rhombohedral cesium tribromide (R3̄m, #166) / r2SCAN+rVV10+SOC / unit cell volume (hexagonal axes, 12 atoms) 431.5 Å³
Zr4N5 (C2/m) / OFR2 / unit cell volume 236.0 Å³ / number of formula units Z 2
InCuGa2O4 (P-6m2) / r2SCAN meta-GGA / unit cell volume (8 atoms) 94.77 Å³ / volume per atom 11.85 Å³
trigonal Cd₂BeTe₃ (P3m1, #156) / DFT (PBEsol) / unit cell volume (Z = 2) 359.7 Å³
monoclinic Sn₃ZrSe₇S (Cm, #8) / r2SCAN+D3(BJ) / cell volume V 621.9 Å³ / number of formula units Z 2 / volume per atom 25.91 Å³
monoclinic GaNa₄I₅ (C2/m, #12) / DFT (PBEsol) / unit cell volume (20 atoms) 661.7 Å³
HgTe (P42/mnm) / MS-B86bl / volume of the unit cell (Z = 4) 299.4 Å³
rhombohedral InSbSeS₂ (R3̄m, #166) / optB86b-vdW / unit-cell volume (hexagonal axes) 734.1 Å³ / number of atoms in the cell 30
rhombohedral Ti₃O (R3̄c, #167) / r2SCAN meta-GGA / volume of the conventional unit cell (hexagonal axes) 326.2 Å³ / number of atoms in the cell 24
Ba2SnRuO6 (Fm-3m) / r2SCAN meta-GGA / unit cell volume (40 atoms) 543.8 Å³
CuSnO3 (Pmma) / r2SCAN+D3(BJ) / volume of the unit cell (Z = 2) 115.0 Å³ / volume per atom 11.50 Å³
tetragonal Al₄Co₃Pt (P4/mmm, #123) / DFT-LDA / unit cell volume 93.99 Å³ / number of formula units Z 1 / volume per atom 11.75 Å³